DFT results

According to r²SCAN shifted to the HSE06 gap, the potassium yttrium niobium oxide K2YNb5O15 in P4/mbm has a refractive index at 589 nm (across c) of 2.28 and a refractive index at 589 nm (along c) of 2.31. According to r²SCAN shifted to the HSE06 gap, the rubidium potassium cadmium oxide RbKCd3O4 in Cm has a refractive index at 589 nm (along b) of 2.19, a refractive index at 589 nm (nearly perpendicular to the bc plane) of 2.25 and a refractive index at 589 nm (at 3° from c) of 2.30.